Task: estimate the r2SCAN meta-GGA result for Sn3ZnSc5 (space group P6_3/mcm).
Answer: Fermi-level density of states g(E_F) in the presence of SOC 0.72 per eV per atom

Q: What does r2SCAN meta-GGA give for RhYbSr3O6 (space group R-3c)?
A: The largest sphere-integrated spin magnetic moment is 0.84 μB.